When GeSiC2 (No. 115) (+1% isotropic strain within the (001) plane) is calculated with MACE-MPA-0 (machine-learned potential), the volume is 11.6 Å³ per atom.

When electrons in NaZn2(HPO4)(PO4) (P-1) is calculated with r2SCAN + SOC, the highest power factor over relaxation time (300 K) is 3.0 ×10¹⁰ W/(m K² s), the highest power factor over relaxation time (600 K) is 8.3 ×10¹⁰ W/(m K² s) and the highest power factor over relaxation time (900 K) is 15 ×10¹⁰ W/(m K² s).

We ran r2SCAN+rVV10 on MgCdSeS (R3m) and found that its energy above hull is 68 meV/atom, its cohesive energy is 3.38 eV/atom and its density is 4.05 g/cm³.

We ran r2SCAN + SOC on valence-band holes in SnZn2GeP4 (No. 82) and found that its highest power factor over relaxation time (300 K) is 16 ×10¹⁰ W/(m K² s), its highest power factor over relaxation time (600 K) is 44 ×10¹⁰ W/(m K² s) and its highest power factor over relaxation time (900 K) is 77 ×10¹⁰ W/(m K² s).

When CsKNaAs (P-3m1) is calculated with r2SCAN+rVV10, the mean Bader basin volume (Cs) is 42.4 Å³, the mean Bader basin volume (K) is 24.6 Å³, the mean Bader basin volume (Na) is 13.4 Å³ and the mean Bader basin volume (As) is 60.4 Å³.

We ran r2SCAN+rVV10 on La3P2 (P-3m1) and found that its elastic constant (C11) is 85.8 GPa, its elastic constant (C12) is 31.6 GPa, its elastic constant (C13) is 25.4 GPa, its elastic constant (C33) is 72.1 GPa, its elastic constant (C44) is 13.2 GPa and its elastic constant (C14) is -1.0 GPa.

When C16H18N4S2 (No. 14) is calculated with r2SCAN+rVV10, the formation energy is -0.04 eV per atom.

We ran r2SCAN+rVV10 on YBi2SbTe6 (R3m) and found that its volume is 34.2 Å³ per atom.

When Cs(NH3)OH (C2/m) is calculated with r2SCAN+rVV10, the electron mass (at 16° from c) is 0.39 m_e, the electron mass (at 16° from the normal to the bc plane) is 0.45 m_e and the electron mass (along b) is 0.52 m_e.

When Ge (Cmcm) is calculated with evGW0@r2SCAN, the theoretical band gap is 0.72 eV.

When Sn3Ti5(0001) (No. 193) (terminated by a half-occupied layer of Ti, with Ti3Sn3 beneath) is calculated with r2SCAN, the work function is 3.56 eV.

When TiLa2SrO6 (No. 12) is calculated with r2SCAN, the formation energy is -3.46 eV per atom.

When Cd7BeS6Se2 (P3m1) is calculated with TASK, the theoretical band gap is 2.13 eV.

We ran r2SCAN+rVV10 on Si(110) on top of Sr3BiN(110) and found that its work of separation is 1.37 J/m², its shortest distance across is 2.64 Å and its interface dipole is 3.38 eV.

We ran r2SCAN+rVV10 on La4GeAsN (No. 63) and found that its magnetisation is 0.069 T and its spin polarisation at Fermi level is 27 %.

We ran r2SCAN + SOC on mobile electrons in pyrochlore Ta2Sn2O7 and found that its highest power factor over relaxation time (300 K) is 17 ×10¹⁰ W/(m K² s), its highest power factor over relaxation time (600 K) is 27 ×10¹⁰ W/(m K² s) and its highest power factor over relaxation time (900 K) is 31 ×10¹⁰ W/(m K² s).

We ran r2SCAN on Pd9La2Ca (No. 123) and found that its resistivity times mean free path along worst axis is 21.6 ×10⁻¹⁶ Ω m².

We ran r2SCAN on GdNiBi (F-43m) (at 300 K) and found that its lattice thermal conductivity is 8.0 W/(m K), its isotopically pure lattice thermal conductivity is 8.1 W/(m K), its lattice thermal conductivity in 100 nm grains is 5.9 W/(m K), its lattice thermal diffusivity is 4.5 mm²/s, its isochoric heat capacity is 1.77 MJ/(m³ K) and its heat capacity weighted anharmonic linewidth percent of frequency is 0.86.

We ran HSE06 on In2AlAs3 (I-4m2) and found that its lattice thermal conductivity along a at 300 K by the Boltzmann equation in HSE06 is 22.62 W/(m K), its lattice thermal conductivity along b at 300 K by the Boltzmann equation in HSE06 is 22.62 W/(m K), its lattice thermal conductivity along c at 300 K by the Boltzmann equation in HSE06 is 14.67 W/(m K), its free path beyond which half of the heat is carried at 300 K by the Boltzmann equation in HSE06 is 348.2 nm, its mean lattice thermal conductivity with one isotope of each element at 300 K by the Boltzmann equation in HSE06 is 20.00 W/(m K) and its share of the heat-carrying phonons' scattering that is by four-phonon collisions at 300 K by the Boltzmann equation in HSE06 is 12.5 %.

We ran r2SCAN on NbHfSb (No. 62) and found that its shear modulus is 67.5 GPa, its Young's modulus is 176 GPa, its Poisson ratio is 0.30, its density is 10.6 g/cm³, its hydrostatic bulk modulus is 148 GPa and its universal anisotropy index is 0.74.

When CuGa3P2Se2 (P-4m2) (temperature: 600, carriers: holes, doping: 19) is calculated with AMSET, without screening, in r2SCAN, the mobility of holes at 600 K by AMSET is 20 cm²/(V s), the Seebeck coefficient with 10¹⁹ holes per cm³ at 600 K by AMSET is 487 μV/K and the peak power factor with holes at 600 K by AMSET is 27.0 μW/(cm K²).

When the (11-20) surface of InAlSb2 (R3m) (6.7 Å film) is calculated with PBEsol, the surface electron affinity is 4.74 eV.

When AlInPAs (No. 160) (+3% isotropic strain within the (0001) plane) is calculated with r2SCAN, the strain normal to the (0001) plane is -1.502 %.

We ran optB88-vdW on carbon dioxide (No. 136) (external pressure of 6 GPa) (remark: doubtful) and found that its hole mass (harmonic mean over directions) is 1.966 m_e.